r²SCAN predicts that the XPS B 1s signal of hexagonal BaZn(BO3)F (#174) (reference: ZrB2, in space group 191) has a BE relative to the VBM of 188.94 eV, a XPS chemical shift of 1.04 eV, an initial-state shift of -1.93 eV and a screening contribution to the core-level shift of 2.97 eV. GFN1-xTB (tight binding) predicts that orthorhombic Ge5Si2C (#35) (remark: without LO-TO splitting) has an ω_max(Γ) of 564 cm⁻¹. r²SCAN predicts that orthorhombic ordered MoAs0.5P0.5 (#44) has an interband contribution to ε_2 at 3 eV of 13 and an interband contribution to ε_2 at 5 eV of 15. PBE0 gives triclinic CrZr7(P2O7)8 (#2) a ΔH_f of -2.7 eV/atom. r²SCAN predicts that tetragonal Mg6PdAu (#139) has an average volume per atom of 19 A^3/atom. r²SCAN gives rhombohedral ordered SnSi1.5Ge0.5C2 (#160) (at 1.5 GPa) (remark: without LO-TO splitting) an ω_max(Γ) of 822 cm⁻¹. PET-OMAD-S (machine-learned potential) gives tetragonal Zn4Ag4Bi3Sb (#107) a compression modulus of 68 GPa. r²SCAN gives D022 TaPd3 (I4/mmm) an average phonon frequency of the Ta atoms of 114 cm⁻¹ and an average phonon frequency of the Pd atoms of 154 cm⁻¹. r2SCAN+U gives orthorhombic CoMnTiO4 (#74) an average volume per atom of 11 A^3/atom. r²SCAN gives monoclinic Mn2RhSe4 (#8) a phonon contribution to the Helmholtz free energy (T = 50 K) of 27 meV atom⁻¹, a phonon contribution to the Helmholtz free energy (T = 100 K) of 23 meV atom⁻¹, a phonon contribution to the Helmholtz free energy (T = 298 K) of -31 meV atom⁻¹, a phonon contribution to the Helmholtz free energy (T = 600 K) of -174 meV atom⁻¹ and a phonon contribution to the Helmholtz free energy (T = 1000 K) of -423 meV atom⁻¹. HSE06 + spin-orbit coupling predicts that the InP–CdS1−xSex (x = 0.1875) heterointerface, pseudomorphic on InP(110) has a valence band offset ΔE_v (positive if lower in CdS0.8125Se0.1875) of 0.737 eV, a calculated bandgap of InP of 1.384 eV and a calculated bandgap of CdS0.8125Se0.1875 of 1.914 eV. r2SCAN with HSE06 band edges gives interstitial O in tetragonal SrTiO3 (I4/mcm) (in the growth that favours it most) (remark: further charges may be stable; By its imaginary polar vibration the perfect crystal would distort at 0 K, and these numbers are for the undistorted form) a midgap formation energy of 2.81 eV. r²SCAN predicts that tetragonal Ti3Ge (#139) (remark: without LO-TO splitting) has an ω_max(Γ) of 299 cm⁻¹. r2SCAN+DMFT at 600 K, paramagnetic gives cubic BaTcO3 (#221) (double counting: following, bands: r2scan, kelvin: 600) a largest dynamically screened local magnetic moment along a single axis in the paramagnetic phase (DMFT) of 2.43 μ_B and a largest instantaneous local magnetic moment along one axis from DMFT of 2.70 μ_B. r²SCAN gives rhombohedral Li3Sc3TcO8 (#166) a m_e* (DOS) of 3.7 m₀, an effective conduction band density of states (300 K) of 1.8e+20 cm^-3, an energy offset of the next same-spin conduction band of 0.10 eV, a hole effective mass m_h* of 3.2 m₀, a hole density-of-states effective mass of 4.5 m₀ and an effective DOS N_v (T = 300 K) of 2.4e+20 cm^-3. r2SCAN+rVV10 predicts that monoclinic Cs5Tc2N6 (#15) has an E_above_hull of 12 meV atom⁻¹, an atomisation energy per atom of 3.93 eV/atom and a mass per unit volume of 4.76 g/cm³. SevenNet-0+D3(BJ) (machine-learned potential) gives monoclinic As4O2SeS3 (#8) (remark: doubtful: the cell and its end members may not have kept one structure) an energy of mixing ΔE_mix (reference states: As2OS2 and As2OSe2, both in space group C2/m) of 2.744 meV atom⁻¹. r²SCAN predicts that Ba5As3 (P63/mcm) has a mass per unit volume of 5.01 g/cm³, a formation energy with respect to competing phases of -2 meV atom⁻¹ and an atomisation energy per atom of 3.62 eV/atom. AM05 gives ScNi2 (Fd-3m) a near-Fermi-level density of states (DOS, window half-width ≈ 0.2 eV) of 0.707 states/eV per atom. r2SCAN+U gives the (01-1) face of triclinic Fe7O8 (#2) (Fe3O4 termination above Fe4O4 and, on the other side, Fe4O4 termination above Fe3O4) an average surface formation energy of 0.79 J/m² and a half the trace of the mean surface stress tensor (tensile positive) of 2.0 N/m. r2SCAN+rVV10 predicts that orthorhombic GaBr2 (#52) has a ΔH_f of -0.8 eV/atom. r²SCAN predicts that monoclinic TlBSe3 (#9) has a maximum e_33 over all directions of 0.59 C/m², a maximum longitudinal piezoelectric strain coefficient of 38.9 pC/N, a largest shear piezoelectric modulus d of 66.9 pC/N, a hydrostatic charge coefficient d_h (absolute value) of 8.4 pC/N, a maximum longitudinal piezoelectric voltage coefficient g_33* of 187 mV m/N and a max. coupling kt² of 6.2 %. HSE06 gives Y2Se2S (Cmcm) a calculated smallest direct band-gap energy E_g,dir of 1.82 eV and a calculated electronic band gap E_g with SOC included of 1.27 eV. r2SCAN+rVV10 with HSE06 band edges gives an interstitial hydrogen atom in triclinic TlRe3Se4Cl2 (#2) a transition level (-/+) above E_v of 1.33 eV and a transition level (-/+) below E_c of 0.86 eV.